Computed values

Q: What does DFT-PBEsol give for MgHg4S5 (I-4m2, no. 119)?
A: The cell volume V is 497.5 Å³ and the number of formula units Z is 2.

Task: estimate the DFT-r2SCAN result for LuAuBe4 (F-43m, no. 216).
Answer: unit-cell volume 300.5 Å³ and number of formula units Z 4

Q: What does DFT-PBE give for C54 TiSi2?
A: The unit cell volume is 340.0 Å³ and the number of formula units Z is 8.

Task: estimate the DFT-r2SCAN result for KNaCuAs (Ama2, no. 40).
Answer: conventional cell volume (Z = 4) 392.6 Å³

Task: estimate the MACE-MPA-0 (machine-learned potential) result for ordered HfMo0.5W0.5O5 (Pm, no. 6).
Answer: conventional cell volume (14 atoms) 253.2 Å³

Task: estimate the DFT-HSE06 result for Ti3WN4 (Pm-3m, no. 221).
Answer: unit cell volume 75.60 Å³ and number of atoms in the cell 8

Task: estimate the DFT-r2SCAN result for Ga2NP (P3m1, no. 156).
Answer: unit cell volume 62.40 Å³ and number of formula units Z 1

Q: What does DFT-r2SCAN give for BaMg2Au3 (P4/mmm, no. 123)?
A: The unit-cell volume is 129.6 Å³ and the number of formula units Z is 1.

Task: estimate the HSE12s result for MoP2 (P-6m2, no. 187).
Answer: cell volume (Z = 1) 47.78 Å³

Task: estimate the MACE-MPA-0 (machine-learned potential) result for Cd7Se4Te3 (R3m, no. 160).
Answer: unit cell volume (hexagonal axes) 1088 Å³ and number of atoms in the cell 42

Task: estimate the DFT-r2SCAN result for Sc4InSnC2 (P-6m2).
Answer: volume of the conventional unit cell 147.1 Å³, number of formula units Z 1 and volume per atom 18.39 Å³

Q: What does SevenNet-0 (machine-learned potential) give for alpha-AgAlO2?
A: The unit-cell volume (hexagonal axes) is 137.0 Å³ and the number of formula units Z is 3.